Computed values

According to r2SCAN meta-GGA, Ga2AgRhLa [No. 129] has a density of states at the Fermi energy of 0.51 per eV per atom.

At the RPA+ on r2SCAN's orbitals level, a neutral bromine monovacancy in RbBr (rock-salt, charge state 0, unpaired electrons: 1) (remark: this method missed its lab check) shows a formation energy E_f for μ = ½E(isolated Br2) of 4.55 eV.

At the r2SCAN meta-GGA level, Nd2Zn2In3 [Cmcm] (remark: 4f levels left out) shows a calculated bandgap energy of 0.00 eV.

According to r2SCAN with HSE06 band edges, an antimony atom occupying a tellurium lattice site in GeTe2O6 [No. 14] (remark: further charges may be stable) has a (0/-) level relative to the valence band maximum of 2.11 eV and a (0/-) level's depth below the conduction band minimum of 3.27 eV.

At the r2SCAN+rVV10 level, Ca2GeS4 [Pnma] (at 600 K) shows a κL along a of 1.4 W m⁻¹ K⁻¹, a LTC along the b-axis of 2.0 W m⁻¹ K⁻¹ and a c-axis phonon thermal conductivity kph of 2.5 W m⁻¹ K⁻¹.

At the HSE06 hybrid DFT level, a calcium monovacancy in Ca3N2 [No. 167] shows a (4+/3+) level relative to the valence band maximum of 0.10 eV and a (4+/3+) level's depth below the conduction band minimum of 1.62 eV.

According to r2SCAN+U shifted to the HSE06 gap, hexagonal NiTlF3 [No. 194] has a photon energy hν at the 1 per micron onset of direct absorption of 5.20 eV, a calculated energy difference ΔE (absorption onset minus band gap) of 0.11 eV, a photon energy hν at the 10 per micron onset of direct absorption of 5.40 eV, a coefficient of direct absorption for 589 nm light of 0.00 per μm and an ideal PCE at 0.5 μm absorber thickness (direct transitions only) of 0.0 %.

According to r2SCAN+rVV10, a neutral nickel antisite on the cobalt site (next to 2 Co, 4 Fe, 4 Ni and 2 Pt) in Ni3PtCo2Fe2 [No. 25] (32-atom supercell, elemental reference states) (remark: doubtful: it includes the strain energy of another functional's geometry) has an energy of formation of -0.05 eV.

According to r2SCAN+rVV10, Cd2Sr3Li5 [No. 127] has a ΔHf of -0.12 eV/atom.

At the r2SCAN meta-GGA level, ZnAu2Ba5 [No. 140] shows a bulk modulus of 19.9 GPa.

At the HSE06 hybrid DFT level, TiAl2Sr3O9 [No. 164] shows a calculated band gap in one spin channel of 5.21 eV.

According to r2SCAN+U, MgTi2O4 [I41/a] has a phonon free energy Fph(50 K) of 71 meV per atom, a phonon free energy Fph(100 K) of 70 meV per atom, a phonon free energy Fph(200 K) of 65 meV per atom, a phonon free energy Fph(298 K) of 52 meV per atom, a phonon free energy Fph(600 K) of -22 meV per atom and a phonon free energy Fph(1000 K) of -175 meV per atom.

At the r2SCAN+rVV10 with HSE06 band edges level, FeAs2(010) covered by trigonal Si3N4(10-10) shows a valence band offset Ev(film) − Ev(substrate) of -1.42 eV and a conduction band offset Ec(film) − Ec(substrate) of 3.40 eV.

According to DD-RSH-CAM, a carbon atom occupying an oxygen lattice site in β-AlAgO2 (4a position with (x, y, z) = (0.12, 0.17, 0.44)) has a (2+/+) level relative to the valence band maximum of 0.36 eV, a (2+/+) level's depth below the conduction band minimum of 3.54 eV, a (+/0) level relative to the valence band maximum of 2.11 eV, a (+/0) level's depth below the conduction band minimum of 1.79 eV, a (0/-) level relative to the valence band maximum of 2.86 eV and a (0/-) level's depth below the conduction band minimum of 1.03 eV.

At the DFT-LDA level, Mn2Cu2N [P4/mmm] shows a magnetic moment of 1.33 μB per atom.

According to r2SCAN meta-GGA, SnInMn4C2 [No. 187] has a calculated Eg (with SOC) of 0.00 eV.

At the r2SCAN meta-GGA level, SnNi4Sr2As3 [No. 115] shows a spectral width of the hyperbolic regime of 0.00 eV and a mean interband ε″ (800–2500 nm) of 27.

According to r2SCAN meta-GGA, Pt4Fe5 [No. 139] has a N(EF) with SOC of 0.44 per eV per atom and a binding energy per atom relative to free atoms (SOC included) of 5.07 eV/atom.

At the r2SCAN+rVV10 level, Ba2Sc2Bi2P [I4/mmm] shows an average QTAIM charge of Ba of 1.20 e, an average QTAIM charge of Sc of 1.56 e, an average QTAIM charge of Bi of -1.76 e and an average QTAIM charge of P of -2.00 e.

At the HSE06 hybrid DFT level, a palladium monovacancy in PdLaSbO6 [No. 149] (remark: further charges may be stable) shows a (+/0) level relative to the valence band maximum of 1.33 eV, a (+/0) level's depth below the conduction band minimum of 2.22 eV, a (0/-) level relative to the valence band maximum of 1.82 eV, a (0/-) level's depth below the conduction band minimum of 1.73 eV, a (-/2-) level relative to the valence band maximum of 1.95 eV and a (-/2-) level's depth below the conduction band minimum of 1.60 eV.

At the r2SCAN meta-GGA level, La2Rh3Ir3B4 [P2/m] shows a shear elastic modulus of 102 GPa, an elastic modulus of 267 GPa, a Poisson's ratio ν of 0.30, a mass density of 12.1 g/cm3, a bulk modulus of 222 GPa and a Ranganathan–Ostoja-Starzewski anisotropy index of 1.2.

According to r2SCAN+rVV10 with HSE06 band edges, a nitrogen atom occupying an oxygen lattice site in C3H3InO6 [No. 173] (direct coordinates 0.02 0.58 0.76, Wyckoff symbol 6c) has a ZPL (e⁻ capture at q = 0) of 3.44 eV and a relaxation energy for electron capture in charge state 0 of 2.69 eV.

At the r2SCAN+U level, Cr2NiPbO8 [No. 164] shows a depth of the opposite-spin VBM below the overall VBM of 0.06 eV and an onset of opposite-spin states above the bottom of the conduction band of 0.01 eV.

At the r2SCAN+rVV10 and r2SCAN level, YO4N [No. 54] shows an electron Fröhlich coupling constant of 10.9 and an effective LO phonon energy ħω_LO of 57 meV.

According to r2SCAN+SOC, holes in Ca4BiSbO [I4mm] (remark: The undoped crystal's own electrons and holes change the coefficient by 10 μV/K or more up to 10¹⁸ per cm³ at 900 K, and the second set's often at heavier doping and lower temperature too. Those values hang on the gap, and on giving electrons and holes the same relaxation time. r2SCAN usually makes a gap too narrow. HSE06 gives these bands a gap of 1.09 eV) has a maximum power factor per unit relaxation time (PF/τ) for Seebeck magnitudes ≥ 100 μV/K at 300 K of 4.1 ×10¹⁰ W/(m K² s).

At the r2SCAN meta-GGA level, CuSr2Te2F2 [No. 115] shows an orbital-resolved DOS at EF for Sr 4d (eV⁻¹ per Sr atom) of 0.098, an orbital-resolved DOS at EF for Cu 3d (eV⁻¹ per Cu atom) of 0.50, an orbital-resolved DOS at EF for Te 5s (eV⁻¹ per Te atom) of 0.019, an orbital-resolved DOS at EF for Te 5p (eV⁻¹ per Te atom) of 0.83 and an orbital-resolved DOS at EF for F 2p (eV⁻¹ per F atom) of 0.013.

At the r2SCAN meta-GGA level, Y2RuO6 [P21/c] (at 300 K) shows a median mean free path of heat carriers of 34 nm, a median phonon group velocity (heat-carrying modes) of 2.7 km/s and a median heat-carrier lifetime of 9.9 ps.

At the HSE06 hybrid DFT level, Ni3VTe2Se2 [Cmm2] shows a calculated bandgap energy of 0.39 eV.

According to DFT (PBEsol), Mg4NiCu [I422] (remark: without LO-TO splitting) has a highest-frequency Γ mode without LO–TO splitting of 282 cm-1.

According to r2SCAN meta-GGA, Fe2MnAl [I4/mmm] has a ΔHf of -0.10 eV/atom.

At the r2SCAN+rVV10 level, Al2MgGe2 [No. 164] shows an average DOS within approximately ±0.2 eV of the Fermi level of 0.096 states/eV per atom.

At the r2SCAN meta-GGA level, zinc-blende CdS [No. 216] (remark: signs depend on the cell's orientation) shows a d14 of 11.4 pC/N.